DFT results

AgCuPdF6 in P4_2nm
functional: r²SCAN+U
spin polarisation at Fermi level: -100 %